DFT results

r2SCAN meta-GGA gives hexagonal tantalum hafnium molybdenum phosphide Ta2Hf2MoP5 (#187) a volume of 16.4 A^3/atom. r2SCAN meta-GGA predicts that TaVIr2 (P4/mmm) (remark: metallic, and in good metals electrons carry most of the heat) has a Pugh ratio (K/G) of 2.17, a longitudinal acoustic velocity of 5.21 km s⁻¹, a transverse wave speed cT of 2.78 km s⁻¹, a mean sound velocity vm of 3.11 km s⁻¹, a Debye temp. of 377 K and a minimum lattice thermal conductivity κ_min of 1.0 W m-1 K-1. r2SCAN+U shifted to the HSE06 gap predicts that tetragonal manganese gallium oxide Mn2GaO4 (#91) has a n(E ⊥ c) at 589 nm of 2.18 and a nc(589 nm) of 1.97. r2SCAN + SOC gives negative charge carriers (e⁻) in tetragonal B2C2Ca (#140) (remark: The undoped crystal's own electrons and holes change the coefficient by 10 μV/K or more up to 10¹⁸ per cm³ at 600 K and up to 10¹⁹ at 900 K, and the second set's often at heavier doping and lower temperature too. Those values hang on the gap, and on giving electrons and holes the same relaxation time. r2SCAN usually makes a gap too narrow. HSE06 gives these bands a gap of 0.98 eV) a maximum PF/τ at 600 K with a Seebeck coefficient of at least 100 μV/K in magnitude of 29 ×10¹⁰ W/(m K² s). r2SCAN+rVV10 gives Ba2Sr2BiSbO (I4mm) (at 300 K) a κ_lat (a axis) of 1.9 W m-1 K-1, a b-axis lattice thermal conductivity of 1.9 W m-1 K-1 and a κL along c of 0.87 W m-1 K-1. HSE06 hybrid DFT gives an As-for-Si substitution complexed with an O interstitial defect in zinc-blende GeSi (ordered alloy) (remark: As_Si–O_i(+1) can rearrange into a lower defect) a magnetic moment (q = +1) of 0 Bohr magnetons. r2SCAN meta-GGA predicts that SrZnGa (C2/m) has a mean Bader charge on strontium atoms of 1.32 e, a mean Bader charge on zinc atoms of -0.54 e and a mean Bader charge on gallium atoms of -0.78 e. r2SCAN+rVV10 gives trigonal Ag2CsNaPo2 (#164) an energy spacing of the two uppermost valence bands of 0.00 eV. r2SCAN+rVV10 gives Zn2Sn2Sb3As (C2) (at 300 K) a frequency at 50% cumulative lattice thermal conductivity of 32 cm-1 and a frequency at 90% cumulative lattice thermal conductivity of 76 cm-1. r2SCAN+rVV10 gives rhombohedral rubidium potassium mercury bromide Rb3K3HgBr8 (#166) a size of the K NMR quadrupolar coupling CQ of 1.44 MHz and a highest nuclear quadrupole resonance frequency of potassium of 0.756 MHz. r2SCAN meta-GGA gives ScZrZnAl (P4mm) a per-atom electron population of the occupied Sc(3d) states of 2.1, a barycentre of the filled part of the Sc 3d band referenced to the Fermi energy of -1.89 eV, a per-atom electron population of the occupied Zr(4d) states of 3.4, a barycentre of the filled part of the Zr 4d band referenced to the Fermi energy of -1.94 eV, a per-atom electron population of the occupied Zn(3d) states of 9.9 and a barycentre of the filled part of the Zn 3d band referenced to the Fermi energy of -7.50 eV. r2SCAN meta-GGA predicts that tetragonal intermetallic La2CuIn (#123) has a DOS(EF) of 0.80 per eV per atom. r2SCAN meta-GGA gives a neutral Pb antisite on the Ba site in tetragonal barium lead ruthenium oxide Ba2PbRuO6 (#87) (supercell of 30 atoms) a D(E) averaged from about 0.4 eV below to about 0.4 eV above EF of 0.143 states/eV per atom, a DOS spin polarization near EF of 12.64 %, a cell spin magnetic moment of 9.065 Bohr magnetons and a largest single-site spin moment (m_max) of 1.817 Bohr magnetons. r2SCAN+rVV10 with HSE06 band edges predicts that a C vacancy in triclinic C9H8O4S (#2) (2i site at (0.36, 1.0, 0.68), in equilibrium with the host's decomposition products) (remark: further charges may be stable) has a formation energy in the 0 charge state with the Fermi level at the valence band maximum of 3.46 eV and a formation energy in the -2 charge state with the Fermi level at the valence band maximum of 5.58 eV. r2SCAN meta-GGA predicts that rhombohedral intermetallic Y2Au2Zn15 (#166) has a volume of 15.8 A^3/atom. r2SCAN meta-GGA predicts that BaRuSn4 (I4/mcm) has an average interband ε₂ between 800 and 2500 nm of 25. r2SCAN+U predicts that triclinic BiO5PV (#2) has a mean Bader charge on bismuth atoms of 1.96 e, a mean Bader charge on vanadium atoms of 1.59 e, a mean Bader charge on phosphorus atoms of 3.87 e and a mean Bader charge on oxygen atoms of -1.48 e. G0W0 with spin-orbit coupling gives monoclinic Ac6F3Sb5 (#13) a theoretical band gap of 0.17 eV. HSE06 hybrid DFT gives BaMnSb (P4/nmm) (remark: not the ground state; doubtful: it includes the strain energy of another functional's geometry) a ΔHf of -0.63 eV per atom. HSE06 fit to orders gives layered LiCrO2 (R-3m) (transition: Néel) a θCW (HSE06, fit to magnetic configurations) of -302 K. In the lab, it shows a Curie-Weiss temperature of -570 K (α-NaFeO2 type). r2SCAN meta-GGA gives tetragonal As4CdGeIn2 (#121) a magnetic moment per atom of 0.00 μB/atom. r2SCAN meta-GGA predicts that Pd2PtGa (Fmmm) has a per-atom electron population of the occupied Ga(4p) states of 2.0 and a barycentre of the filled part of the Ga 4p band referenced to the Fermi energy of -4.20 eV. r2SCAN meta-GGA gives the (131) surface of Ti3C2O (C2/m) (ending in Ti3C2O over Ti3C2O) a mean tensile surface stress (τ11 + τ22)/2 of 3.4 N/m. r2SCAN+rVV10 gives C8H8CdN4S2 (C2/c) an electric field gradient Vzz at Cd of -4.37 ×10²¹ V/m², a (Vxx − Vyy)/Vzz at the Cd site of 0.35, an electric field gradient Vzz at S of 21.1 ×10²¹ V/m², a (Vxx − Vyy)/Vzz at the S site of 0.26, a size of the S NMR quadrupolar coupling CQ of 35.4 MHz and a highest nuclear quadrupole resonance frequency of sulfur of 17.9 MHz. MACE-MPA-0 (machine-learned potential) predicts that orthorhombic lanthanum ruthenium manganese silicide LaRuMnSi2 (#22) has a volume of 17.9 A^3/atom. HSE06 + SOC gives hole carriers in zinc-blende boron monophosphide a thermopower at 900 K for a doping level of 1e+18 cm⁻³ of 660 μV/K, a thermopower at 900 K for a doping level of 1e+19 cm⁻³ of 462 μV/K, a thermopower at 900 K for a doping level of 1e+20 cm⁻³ of 268 μV/K and a thermopower at 900 K for a doping level of 1e+21 cm⁻³ of 101 μV/K. r2SCAN meta-GGA gives RuAsP (Pmn21) a refractive index na (E ∥ a) of 4.020, an index of refraction for b-polarized light of 4.374 and a nc of 4.562. r2SCAN+rVV10 predicts that CaLa2Se4 (Fd-3m) has a ΔHf of -2.20 eV per atom. r2SCAN meta-GGA predicts that cubic manganese iron cobalt silicide MnFeCoSi (#216) has a real part of the dielectric function at 633 nm of 13 and an Im(ε) at 633 nm of 16. r2SCAN+rVV10 gives InSbTe4 (C2/m) a N(EF) including spin-orbit coupling of 0.46 per eV per atom. first-order quasi-harmonic phonons in HSE06 (with r2SCAN's k-mesh correction) predicts that trigonal AlCNSi (#156) has a HSE06 equilibrium volume at 300 K with phonon contributions of 10.44 A^3/atom and a fraction of the positive expansion contribution compensated by NTE modes (mode Grüneisen parameter γi < 0) at 300 K, calculated with HSE06 of 0.00 %. r2SCAN meta-GGA predicts that MnFe2Pt5 (Cmmm) has a maximum local spin magnetic moment μ_spin within a sphere of 3.93 Bohr magnetons.